Calculated properties

CoPt2Pd5 (I4/mmm) by r²SCAN => volume of the conventional unit cell (16 atoms) 235.7 Å³, volume per atom 14.73 Å³
Be4FeGe (F-43m) by AM05 => unit cell volume (Z = 4) 208.6 Å³, volume per atom 8.693 Å³
rhombohedral SnCSi6 (R3m, no. 160) by PET-OMat-S (machine-learned potential) => unit cell volume (hexagonal axes, 24 atoms) 456.1 Å³
hexagonal BaGeSi3O9 (P-6c2, no. 188) by PBEsol => volume of the conventional unit cell (Z = 2) 361.2 Å³
monoclinic NaInS2 (P2, no. 3) by r2SCAN+rVV10 => conventional cell volume (20 atoms) 409.6 Å³
monoclinic CsIn3O5 (P2/m, no. 10) by r²SCAN => unit cell volume (Z = 1) 146.0 Å³
tetragonal LaCoIn6 (P4/mmm, no. 123) by vdW-DF-cx => unit-cell volume 192.3 Å³, number of formula units Z 1
hexagonal CsCuSe (P63/mmc, no. 194) by PBEsol => conventional cell volume 164.2 Å³, number of atoms in the cell 6
YAg2 (I4/mmm) by r2SCANh => volume of the unit cell (6 atoms) 127.3 Å³
CsTiTe2 (R-3m) by r²SCAN => unit cell volume (hexagonal axes) 411.2 Å³, number of atoms in the cell 12
hexagonal Ba3H5 (P63/mcm, no. 193) by r²SCAN => unit cell volume (16 atoms) 317.1 Å³, volume per atom 19.82 Å³
monoclinic VReSi4 (C2/m, no. 12) by r²SCAN => cell volume V 151.7 Å³, number of atoms in the cell 12
hexagonal SrBe3O4 (P-62c, no. 190) by r²SCAN => cell volume V 162.6 Å³, number of formula units Z 2
KPdCrF6 (R-3m) by r2SCAN+U => unit cell volume (hexagonal axes, Z = 6) 803.5 Å³
6R-CaGe2 (R-3m) by PBE => volume of the conventional unit cell (hexagonal axes) 432.5 Å³, number of formula units Z 6, volume per atom 24.03 Å³
trigonal In3Se4 (P-3m1, no. 164) by r2SCAN+rVV10 => conventional cell volume 202.3 Å³, number of atoms in the cell 7